Simulation summary

| compound | space group | system | method | remark | result |
|---|---|---|---|---|---|
| monoclinic ZrO2 | P21/c | Ta on Zr's site, in the growth that favours it most | r2SCAN with HSE06 band edges | - | formation energy with Fermi level at valence band top (charge +1) -3.77 eV; formation energy with Fermi level at valence band top (charge -1) 5.88 eV |
| rubidium hypophosphite | Pnma | F on the O site (F_O), in equilibrium with the phases into which the crystal would decompose | r2SCAN with HSE06 band edges | - | formation energy with Fermi level at valence band top (charge +1) -1.98 eV; formation energy with Fermi level at valence band top (charge 0) 2.05 eV; formation energy with Fermi level at valence band top (charge -1) 5.79 eV |
| α-Si3N4 | P31c | interstitial Al, in the growth that favours it most | r2SCAN with HSE06 band edges | - | formation energy with Fermi level at valence band top (charge +3) -2.39 eV; formation energy with Fermi level at valence band top (charge +2) -0.52 eV |
| BaAl4O7 | Pnma | C on the O site (C_O), site 8d at 0.19 0.53 0.15, in the growth that favours it most | r2SCAN with HSE06 band edges | - | formation energy with Fermi level at valence band top (charge +4) -7.06 eV; formation energy with Fermi level at valence band top (charge +3) -4.20 eV; formation energy with Fermi level at valence band top (charge +2) -1.27 eV; formation energy with Fermi level at valence band top (charge +1) 1.69 eV; formation energy with Fermi level at valence band top (charge -1) 7.11 eV; formation energy with Fermi level at valence band top (charge -2) 11.33 eV |
| In4As3P | Pmm2 | As vacancy (V_As), site 1c at 0.5 0 0.25, in the growth that favours it most | r2SCAN+rVV10 with HSE06 band edges | - | formation energy with Fermi level at valence band top (charge +3) 1.72 eV; formation energy with Fermi level at valence band top (charge +2) 1.93 eV; formation energy with Fermi level at valence band top (charge +1) 1.74 eV; formation energy with Fermi level at valence band top (charge -1) 2.76 eV; formation energy with Fermi level at valence band top (charge -2) 4.10 eV |
| half-Heusler TmPtSb | - | Te on the Sb site (Te_Sb), in the growth that favours it most | r2SCAN with HSE06 band edges | - | formation energy with Fermi level at valence band top (charge +1) 0.53 eV; formation energy with Fermi level at valence band top (charge 0) 1.14 eV |
| Sr2LaGaO5 | Fmmm | Ga vacancy (V_Ga), in the growth that favours it most | r2SCAN with HSE06 band edges | further charges may be stable | formation energy with Fermi level at valence band top (charge +1) 2.69 eV; formation energy with Fermi level at valence band top (charge 0) 3.36 eV; formation energy with Fermi level at valence band top (charge -1) 4.20 eV; formation energy with Fermi level at valence band top (charge -2) 5.88 eV; formation energy with Fermi level at valence band top (charge -3) 7.43 eV |
| reidite (zirconium silicate) | - | Ce on the Zr site (Ce_Zr), in the growth that favours it most | r2SCAN with HSE06 band edges | - | formation energy with Fermi level at valence band top (charge 0) 0.74 eV; formation energy with Fermi level at valence band top (charge -1) 4.45 eV |
| Ba3Si4P6 | P21/m | Si vacancy (V_Si), site 2e at 0.83 0.25 0.3, in the growth that favours it most | r2SCAN with HSE06 band edges | - | formation energy with Fermi level at valence band top (charge +4) 1.93 eV; formation energy with Fermi level at valence band top (charge +3) 1.88 eV; formation energy with Fermi level at valence band top (charge +1) 2.00 eV; formation energy with Fermi level at valence band top (charge 0) 2.22 eV; formation energy with Fermi level at valence band top (charge -2) 4.79 eV |
| BaAs2 | Pc | Ge on the As site (Ge_As), site 2a at 0.11 0.49 0.24, in the growth that favours it most | r2SCAN+rVV10 with HSE06 band edges | - | formation energy with Fermi level at valence band top (charge +1) 1.15 eV; formation energy with Fermi level at valence band top (charge 0) 1.12 eV; formation energy with Fermi level at valence band top (charge -1) 1.16 eV |
| RbNaS | P4/nmm | Mg on Na's site, in the growth that favours it most | r2SCAN+rVV10 with HSE06 band edges | further charges may be stable | formation energy with Fermi level at valence band top (charge +1) -2.46 eV; formation energy with Fermi level at valence band top (charge 0) 0.93 eV |
| Ba2MgBi2 | Cmc21 | C on the Bi site (C_Bi), site 4a at 0 0.17 0.73, in the growth that favours it most | r2SCAN+rVV10 with HSE06 band edges | - | formation energy with Fermi level at valence band top (charge +1) 3.68 eV; formation energy with Fermi level at valence band top (charge 0) 2.98 eV; formation energy with Fermi level at valence band top (charge -1) 3.45 eV |